Within r²SCAN, Sc4Ni3Zn (P4/mmm) is found to have an average volume per atom of 16.3 A^3/atom. C11H16N2O2SiW (P-1) was studied in r2SCAN+rVV10, where its VB1–VB2 splitting equals 0.06 eV.